Calculated properties

Q: What does r²SCAN+rVV10 shifted to the HSE06 gap give for CsLi3Sr4Cl12 (space group Im-3)?
A: The refractive index at long wavelengths is 1.64, the electronic permittivity is 2.68, the refractive index at 589 nm is 1.66, the Abbe number is 47, the onset of direct absorption at 1 per μm is 6.74 eV and the calculated onset above band gap is 0.14 eV.

Task: estimate the r²SCAN+rVV10 shifted to the HSE06 gap result for CaSrBa2Sb2O (space group Immm).
Answer: refractive index at long wavelengths 2.80, electronic permittivity 7.86, refractive index at 589 nm 3.11, birefringence at long wavelengths 0.204, birefringence at 589 nm 0.135 and onset of direct absorption at 1 per μm 0.96 eV

Task: estimate the r²SCAN shifted to the HSE06 gap result for TiSi2O6 (space group Pbca).
Answer: refractive index at long wavelengths 1.66, electronic permittivity 2.74, refractive index at 589 nm 1.68, birefringence at long wavelengths 0.056, birefringence at 589 nm 0.062 and Abbe number 42

Task: estimate the r²SCAN+rVV10 shifted to the HSE06 gap result for KCa2AcTe4 (space group P2/m).
Answer: refractive index at long wavelengths 2.44, electronic permittivity 5.97, refractive index at 589 nm 2.67, birefringence at long wavelengths 0.070, birefringence at 589 nm 0.100 and onset of direct absorption at 1 per μm 2.73 eV